First-principles data

Calculations on BaCd(CO3)2 in R-3, rhombohedral with r2SCANh yield a volume of the unit cell (hexagonal axes, Z = 3) of 414.3 Å³ and a volume per atom of 13.81 Å³.
Calculations on SiSn in Cm, monoclinic with DFT (PBEsol) yield a volume of the unit cell of 319.1 Å³ and a number of formula units Z of 6.
Calculations on ordered CaZr0.5Ti0.5O3 in Pmm2, orthorhombic with MACE-MPA-0+D3(BJ) (machine-learned potential) yield a volume of the unit cell (10 atoms) of 135.6 Å³.
With r2SCAN meta-GGA, we obtain for ordered Sn0.5Si0.5C in P3m1, trigonal a volume of the unit cell of 169.1 Å³ and a number of atoms in the cell of 12.
With HSE06 hybrid DFT, we obtain for In3SeS in P2/m, monoclinic a volume of the unit cell (Z = 2) of 261.6 Å³ and a volume per atom of 26.16 Å³.
Calculations on Sn2Zn5S7 in R3m, rhombohedral with HISS yield a volume of the unit cell (hexagonal axes) of 943.4 Å³, a number of formula units Z of 3 and a volume per atom of 22.46 Å³.
Calculations on AgSbTe3 in R-3m, rhombohedral with r2SCAN+rVV10 yield a volume of the unit cell (hexagonal axes) of 867.0 Å³, a number of atoms in the cell of 30 and a volume per atom of 28.90 Å³.
With DFT (PBEsol), we obtain for NaYIn2I6 in R3 a volume of the unit cell (hexagonal axes, Z = 3) of 1232 Å³.